First-principles data

RbWO2F3 (space group Imma) by r2SCAN meta-GGA => calculated band gap 4.58 eV
YAgAu (space group P4/mmm) by r2SCAN meta-GGA => shear modulus 35.5 GPa, modulus of elasticity in tension 94.7 GPa, Poisson's ratio ν 0.33, ρ 10.4 g/cc, bulk modulus B 93.7 GPa, universal anisotropy index A^U 0.99